First-principles data

At the r²SCAN+U level, NiCsAsO4 (R-3) shows an electron band mass of 0.44 m_0.
According to PBEsol, Ga4InP5 (Imm2) (remark: doubtful) has an electron band mass of 0.10 m_0.
According to TASK, Ga2CaSe2Te2 (Cccm) has an electron band mass of 0.35 m_0.
According to r²SCAN+rVV10, K3CuS2 (R-3c) has an electron band mass of 0.47 m_0.